DFT results

Calculations on klockmannite CuSe with PET-OMAD-S (machine-learned potential) yield a cell volume V (Z = 6) of 232.4 Å³.
With AM05, we obtain for ordered Si₀.₅Ge₀.₅ (P-3m1) a volume of the unit cell (8 atoms) of 172.8 Å³.
Calculations on L10 ZnPt with optB88-vdW yield a unit cell volume (2 atoms) of 29.60 Å³.
Calculations on TiW₂Si₂C₅ (P3m1) with PET-MAD-S 1.6 (machine-learned potential) yield a unit cell volume (10 atoms) of 118.4 Å³.
Calculations on B2S2O9 (C2) with DFT (PBE) yield a volume of the unit cell of 326.6 Å³ and a number of formula units Z of 2.
Calculations on ordered Mg₁.₇₅Zn₀.₂₅Ge (P-43m) with SevenNet-0 (machine-learned potential) yield a unit cell volume (12 atoms) of 257.3 Å³.
With DFT (PBEsol), we obtain for anti-CdCl2-type Y₂C a unit cell volume (hexagonal axes) of 200.7 Å³ and a number of atoms in the cell of 9.
Calculations on the iron chromium oxide Fe₄Cr₂O₉ (Cc) with r2SCAN+U yield a unit cell volume of 599.4 Å³, a number of atoms in the cell of 60 and a volume per atom of 9.990 Å³.
Calculations on LaRu4Sb12 (Im-3) with vdW-DF3-opt2 yield a volume of the unit cell of 815.7 Å³ and a number of atoms in the cell of 34.
Calculations on Ni₂Li₂GeSi (P4mm) with r2SCAN meta-GGA yield a conventional cell volume of 88.62 Å³ and a number of formula units Z of 1.
With r2SCAN+U, we obtain for Mn5O8 (C2/m) a unit cell volume of 273.3 Å³ and a number of formula units Z of 2.
Calculations on Ni4Be3Ge (P4/mmm) with r2SCAN+rVV10 yield a unit cell volume of 76.32 Å³, a number of formula units Z of 1 and a volume per atom of 9.540 Å³.
Calculations on ordered Sr₂Cd₀.₅Zn₀.₅ (P4/mmm) with r2SCAN meta-GGA yield a unit cell volume (6 atoms) of 233.7 Å³.
Calculations on the calcium ruthenium oxide Ca₂RuO₅ (I4/mmm) with r2SCAN meta-GGA yield a unit cell volume of 422.1 Å³, a number of atoms in the cell of 32 and a volume per atom of 13.19 Å³.
Calculations on In₄CdAs₄Te (R3m) with DFT (PBE) yield a unit cell volume (hexagonal axes) of 924.8 Å³, a number of atoms in the cell of 30 and a volume per atom of 30.83 Å³.
With DFT (PBEsol), we obtain for ordered Mg₂PtIn₀.₅Al₀.₅ (P-6m2) a unit cell volume of 148.3 Å³, a number of atoms in the cell of 8 and a volume per atom of 18.54 Å³.
With DFT (PBEsol), we obtain for the potassium lithium tantalum oxide KLi₃Ta₄O₁₂ (Im-3) a unit-cell volume of 440.6 Å³, a number of formula units Z of 2 and a volume per atom of 11.01 Å³.
Calculations on ordered Sn₀.₅Ge₀.₅Se (P4/mmm) with PET-OMat-S (machine-learned potential) yield a unit-cell volume of 101.6 Å³ and a number of atoms in the cell of 4.
With HSE06 hybrid DFT, we obtain for YCuOSe (P4/nmm) a unit-cell volume of 131.8 Å³ and a number of atoms in the cell of 8.
With HSE06+D3, we obtain for Ti2Br5Cl (Amm2) a cell volume V of 468.1 Å³, a number of atoms in the cell of 16 and a volume per atom of 29.26 Å³.
Calculations on Al₅InSbAs₅ (P3m1) with LAK yield a unit-cell volume of 308.3 Å³, a number of formula units Z of 1 and a volume per atom of 25.69 Å³.
Calculations on delafossite CoPdO₂ (R-3m) with SG4 yield a unit-cell volume (hexagonal axes) of 120.8 Å³ and a number of atoms in the cell of 12.
With r2SCAN+U, we obtain for the rubidium manganese chloride RbMnCl₃ (Imma) a volume of the unit cell (Z = 4) of 674.6 Å³.
With r2SCAN meta-GGA, we obtain for the Sc-Zr-Ag compound ScZrAg₄ (P4/mmm) a unit-cell volume of 112.1 Å³ and a number of atoms in the cell of 6.